Calculated properties

Compound, Space group, Theory, Mean electron mass [electron masses]
YAg2ScSe4, P2/m, r²SCAN, 1.30
RbMoO2(AsO4), Fddd, r²SCAN, 1.60
C9H7FeO4, P-1, r2SCAN+rVV10, 10.00
GaNb4Te8, R3m, r2SCAN+rVV10, 1.10